formula; symmetry; method; cell volume [Å³]; number of formula units Z
Ag3As; P63cm; PET-OMAD-S (machine-learned potential); 424.9; 6